With HSE12s, we obtain for In (space group R-3m, #166) a computed bandgap energy of 0.00 eV. In the lab, In (phase not stated) shows a band gap of 0 eV (a metal, no gap).
Calculations on Rb3ScNb2O8 (space group P-3m1, #164) with r²SCAN yield a computed bandgap energy of 4.48 eV.